When Zr2HgAl (space group #38) is calculated with r²SCAN, the density of states within about 0.2 eV of the Fermi energy is 0.806 states/eV per atom, the average electron speed at the Fermi level is 3.720 10⁵ m/s and the energy per atom referenced to the P4/mmm structure is 46.93 meV atom⁻¹.
When Ta3TeBr4Cl3 (space group #156) is calculated with r²SCAN+rVV10, the effective hole mass parallel to the ab plane is 9.6 m0 and the hole effective mass along the c axis is 7.9 m0.